Simulation summary

PBEsol gives Fe5W [P-62m, hexagonal] (remark: doubtful) a unit cell volume (Z = 1) of 65.75 Å³.

r2SCAN gives Ag2AlZn [Pmm2, orthorhombic] a unit cell volume of 64.20 Å³ and a number of atoms in the cell of 4.

PET-OMAD-S (machine-learned potential) gives Ba2H3In3Sn3Sr [R3, rhombohedral] a unit cell volume (hexagonal axes, 36 atoms) of 900.2 Å³ and a volume per atom of 25.01 Å³.

PET-OMAD-S (machine-learned potential) gives Cu3In2Sb [Amm2, orthorhombic] a unit cell volume of 217.0 Å³ and a number of formula units Z of 2.

r2SCAN+rVV10 gives CrMoAs2O6 [P-31c] a unit cell volume (20 atoms) of 267.8 Å³ and a volume per atom of 13.39 Å³.

PBE gives ordered Hf0.75Ti0.25O2 [I-42m, tetragonal] a unit cell volume of 265.2 Å³ and a number of atoms in the cell of 24.

PET-OMAD-S (machine-learned potential) predicts that LiCdSn [P63/mmc] has a unit cell volume (Z = 2) of 130.5 Å³.

r2SCAN+rVV10 predicts that SrPbSn2Br8 [P2/m] has a unit cell volume of 426.7 Å³ and a number of atoms in the cell of 12.

HSE06 predicts that silver metavanadate [R-3, rhombohedral] has a unit cell volume (hexagonal axes, Z = 6) of 363.0 Å³.

PET-OMat-S (machine-learned potential) gives Sn2Ge3Se2Te3 [R-3m] a unit cell volume (hexagonal axes, 30 atoms) of 822.2 Å³.

r2SCAN+U gives CrDyO6Te [P-31c, trigonal] a unit cell volume of 220.5 Å³ and a number of formula units Z of 2.

vdW-DF-cx predicts that rock-salt silver(I) chloride has a unit cell volume of 164.6 Å³ and a number of formula units Z of 4.

PBEsol predicts that CuPt-type In0.5Ga0.5P has a unit cell volume (hexagonal axes) of 272.5 Å³ and a number of atoms in the cell of 12.

r2SCAN gives AlAuLa [C2/m, monoclinic] a unit cell volume (Z = 4) of 304.3 Å³.

r2SCAN+SOC predicts that Ca2IrRhAg [Cm] has a unit cell volume of 212.1 Å³ and a number of formula units Z of 2.

PBEsol predicts that As4GeHg2Sn [I-4, tetragonal] has a unit cell volume of 425.6 Å³ and a number of formula units Z of 2.

PET-MAD-S 1.6 (machine-learned potential) gives TiW [P21/m, monoclinic] a unit cell volume (Z = 2) of 64.88 Å³.

PET-OMat-S (machine-learned potential) predicts that As2Ga3S3SbZn3 [Cm, monoclinic] has a unit cell volume of 555.8 Å³, a number of formula units Z of 2 and a volume per atom of 23.16 Å³.

r2SCAN gives GaInMg5 [C2/c, monoclinic] a unit cell volume (Z = 4) of 614.9 Å³.

HSE06 predicts that CsNaTe [P-6m2, hexagonal] has a unit cell volume of 130.3 Å³, a number of formula units Z of 1 and a volume per atom of 43.43 Å³.

r2SCAN predicts that ordered Mg0.5Zn0.5O [R-3m, rhombohedral] has a unit cell volume (hexagonal axes, 12 atoms) of 114.0 Å³ and a volume per atom of 9.503 Å³.

PBE predicts that chalcopyrite ZnGeAs2 [I-42d] has a unit cell volume (Z = 4) of 380.9 Å³.

HISS gives AlMn2Zn [P4/mmm, tetragonal] (remark: doubtful) a unit cell volume (4 atoms) of 62.94 Å³.

PET-MAD-S 1.6 (machine-learned potential) gives Ca2PbSe2SrTe2 [P2/m, monoclinic] a unit cell volume of 251.4 Å³ and a number of atoms in the cell of 8.